Calculated properties

Task: estimate the PBE+D3 result for CuH (P63mc).
Answer: cell volume V 30.72 Å³ and number of formula units Z 2

Q: What does HSE06 give for Ba7Cu8AuSi16O48 (P1, No. 1)?
A: The unit cell volume is 1115 Å³ and the number of atoms in the cell is 80.

Q: What does r²SCAN give for Y3CoSn3 (C2/m, No. 12)?
A: The unit cell volume (28 atoms) is 693.0 Å³.

Q: What does LDA give for Pt2SeS (Fmmm, No. 69)?
A: The volume of the conventional unit cell is 617.6 Å³ and the number of atoms in the cell is 32.

Task: estimate the r²SCAN result for cubic pyrochlore AgSbO3.
Answer: cell volume 1091 Å³ and number of atoms in the cell 80

Q: What does PBE+D3(BJ) give for fluorite-type SrCl2 (Fm-3m)?
A: The unit-cell volume (Z = 4) is 342.5 Å³.

Task: estimate the AM05 result for RbPSe6 (Pca21, No. 29).
Answer: unit cell volume (32 atoms) 987.5 Å³ and volume per atom 30.86 Å³

Task: estimate the HSE06 result for Hf3Mn2Pd (P4/mmm).
Answer: cell volume (6 atoms) 98.98 Å³ and volume per atom 16.50 Å³

Q: What does r2SCAN+rVV10 give for Zn4MnTe5 (P3m1, No. 156)?
A: The unit cell volume is 573.2 Å³ and the number of formula units Z is 2.

Q: What does r2SCAN+rVV10 give for CsReO2F4 (Cm, No. 8)?
A: The cell volume V (16 atoms) is 281.6 Å³ and the volume per atom is 17.60 Å³.

Q: What does PBEsol give for MgBe2N2 (P-3m1, No. 164)?
A: The unit cell volume (5 atoms) is 37.95 Å³ and the volume per atom is 7.589 Å³.

Task: estimate the PBE0-1/3 result for Ge5SSe3Te (R3m).
Answer: unit cell volume (hexagonal axes) 715.6 Å³, number of formula units Z 3 and volume per atom 23.85 Å³

Task: estimate the PBEsol result for Sc6GaN7 (I4/mmm).
Answer: conventional cell volume (28 atoms) 306.3 Å³

Task: estimate the PET-MAD-S 1.6+D3(BJ) (machine-learned potential) result for SrCaTe2 (R3m, No. 160).
Answer: unit cell volume (hexagonal axes) 414.5 Å³ and number of formula units Z 3

Task: estimate the r²SCAN result for NaBeAs (P213, No. 198).
Answer: unit cell volume (12 atoms) 229.2 Å³

Q: What does r²SCAN give for Y2PdPt4Al3 (P-4m2, No. 115)?
A: The conventional cell volume (Z = 1) is 182.6 Å³ and the volume per atom is 18.26 Å³.